DFT (r2SCAN) run on monoclinic SnGa2In8 [#12] finished: L* value = 95, redness (a*) = 0.00, CIELAB yellow-blue coordinate b* = 0.00, C* (CIELAB color) = 0.00
PET-OMAD-S (machine-learned potential) run on tetragonal LaCaTe2 [#123] finished: ΔE_f = -1.51 eV per atom
DFT (r2SCAN) run on orthorhombic NbTlB2O6 [#33] finished: conduction-band density-of-states effective mass = 1.2 m0, 300 K effective density of conduction-band states N_C = 3.2e+19 cm^-3, energy separation between the two lowest conduction bands = 0.02 eV, effective mass of a hole (m*_h) = 2.3 m0, hole DOS mass m_dh = 4.0 m0, hole effective density of states (Nv) at room temperature = 2e+20 cm^-3
DFT (r2SCAN) run on Sc6Ni5Sn [Cmmm] finished: mean atomic volume = 16.8 Å^3/atom